First-principles data

orthorhombic VAlFe2 in F222, No. 22 by MS-B86bl (remark: doubtful: it includes the strain energy of another functional's geometry) => energy of mixing from VAl3 and VFe3 in the I4/mmm structure -44.64 meV/atom